Within DFT-r2SCAN, PrMn2Si2 (I4/mmm) is found to have an elastic stiffness C11 of 185 GPa, an elastic stiffness C12 of 38.9 GPa, an elastic stiffness C13 of 51.4 GPa, an elastic stiffness C33 of 158 GPa, an elastic stiffness C44 of 76.5 GPa and an elastic stiffness C66 of 65.5 GPa.

Within r2SCAN+rVV10, CsNdS2 (P6_3/mmc, #194) is found to have an elastic stiffness C11 of 78.1 GPa, an elastic stiffness C12 of 27.9 GPa, an elastic stiffness C13 of 25.7 GPa, an elastic stiffness C33 of 80.5 GPa and an elastic stiffness C44 of 24.2 GPa.

K6HgS4 (P6_3mc, #186) was studied in r2SCAN+rVV10, where its elastic stiffness C11 equals 44.2 GPa, its elastic stiffness C12 equals 22.1 GPa, its elastic stiffness C13 equals 17.7 GPa, its elastic stiffness C33 equals 29.1 GPa and its elastic stiffness C44 equals 11.2 GPa.

Within DFT-r2SCAN, niobium (Nb) (Cccm, #66) is found to have an elastic stiffness C44 of 28.3 GPa, an elastic stiffness C55 of 20.0 GPa and an elastic stiffness C66 of 19.8 GPa.

Within DFT-r2SCAN, Ba3MgSn2 (Ibam) is found to have an elastic stiffness C11 of 28.5 GPa, an elastic stiffness C12 of 21.5 GPa, an elastic stiffness C13 of 9.4 GPa, an elastic stiffness C22 of 37.6 GPa, an elastic stiffness C23 of 20.7 GPa and an elastic stiffness C33 of 41.4 GPa.

Within r2SCAN+U, vanadium oxydifluoride (VOF2) (P1, #1) is found to have an elastic stiffness C11 of 76.0 GPa, an elastic stiffness C12 of -29.1 GPa, an elastic stiffness C13 of 24.8 GPa, an elastic stiffness C22 of 79.5 GPa, an elastic stiffness C23 of 26.8 GPa and an elastic stiffness C33 of 130 GPa.

Within DFT-r2SCAN, Ni8ZnP2 (P-1) is found to have an elastic stiffness C45 of -12.2 GPa, an elastic stiffness C46 of 5.3 GPa and an elastic stiffness C56 of 16.8 GPa.

Within r2SCAN+U+rVV10, MnPO3F·2H2O (P-1, #2) is found to have an elastic stiffness C44 of 22.6 GPa, an elastic stiffness C55 of 20.7 GPa, an elastic stiffness C66 of 31.1 GPa, an elastic stiffness C14 of -1.1 GPa, an elastic stiffness C15 of -4.9 GPa and an elastic stiffness C16 of 1.5 GPa.

Ni5ZnAl2 (Cmmm, #65) was studied in DFT-r2SCAN, where its elastic stiffness C11 equals 243 GPa, its elastic stiffness C12 equals 161 GPa, its elastic stiffness C13 equals 160 GPa, its elastic stiffness C22 equals 275 GPa, its elastic stiffness C23 equals 125 GPa and its elastic stiffness C33 equals 281 GPa.

Within r2SCAN+rVV10, C10H8ClMnN3O2 (P-1, #2) is found to have an elastic stiffness C11 of 22.9 GPa, an elastic stiffness C12 of 8.6 GPa, an elastic stiffness C13 of 5.1 GPa, an elastic stiffness C22 of 17.4 GPa, an elastic stiffness C23 of 4.9 GPa and an elastic stiffness C33 of 30.4 GPa.

Within r2SCAN+U, Ba3NiSb2O9 (P-3m1) is found to have an elastic stiffness C11 of 266 GPa, an elastic stiffness C12 of 81.5 GPa, an elastic stiffness C13 of 73.6 GPa, an elastic stiffness C33 of 281 GPa, an elastic stiffness C44 of 79.2 GPa and an elastic stiffness C14 of 12.9 GPa.

Within DFT-r2SCAN, MgAg6Ge (P4/mmm, #123) is found to have an elastic stiffness C11 of 140 GPa, an elastic stiffness C12 of 49.4 GPa, an elastic stiffness C13 of 82.8 GPa, an elastic stiffness C33 of 110 GPa, an elastic stiffness C44 of 39.4 GPa and an elastic stiffness C66 of 3.5 GPa.

Within DFT-r2SCAN, Zr3NbC4 (Cmmm, #65) is found to have an elastic stiffness C11 of 499 GPa, an elastic stiffness C12 of 114 GPa, an elastic stiffness C13 of 138 GPa, an elastic stiffness C22 of 533 GPa, an elastic stiffness C23 of 114 GPa and an elastic stiffness C33 of 497 GPa.

Within r2SCAN+U, Ca2Mo3O8 (P-1, #2) is found to have an elastic stiffness C24 of 2.2 GPa, an elastic stiffness C25 of 13.8 GPa, an elastic stiffness C26 of -5.9 GPa, an elastic stiffness C34 of 5.7 GPa, an elastic stiffness C35 of -4.6 GPa and an elastic stiffness C36 of -0.5 GPa.

Within r2SCAN+U, LiCo(SO4)(OH) (P2_1/c, #14) is found to have an elastic stiffness C11 of 76.8 GPa, an elastic stiffness C12 of 35.5 GPa, an elastic stiffness C13 of 42.2 GPa, an elastic stiffness C22 of 123 GPa, an elastic stiffness C23 of 54.4 GPa and an elastic stiffness C33 of 113 GPa.

Within DFT-r2SCAN, KGaAs2O7 (P-1, #2) is found to have an elastic stiffness C11 of 128 GPa, an elastic stiffness C12 of 44.4 GPa, an elastic stiffness C13 of 18.7 GPa, an elastic stiffness C22 of 122 GPa, an elastic stiffness C23 of 24.2 GPa and an elastic stiffness C33 of 94.2 GPa.